First-principles data

When La3Ag4Al2 (C2/m) is calculated with r2SCAN, the real part of the dielectric function at 633 nm is -7.8 and the dielectric loss factor ε″ at 633 nm wavelength is 13.